Simulation summary

Calculations on the (321) surface of CsCl-type CaTl (Pm-3m) with r2SCAN+rVV10 yield an E_vac − EF of 3.3 eV.
Calculations on the (0001) surface of Ag₂CuPt₃ (P3̄m1) (Pt-terminated, with Cu beneath) with r2SCAN yield an E_vac − EF of 5.7 eV.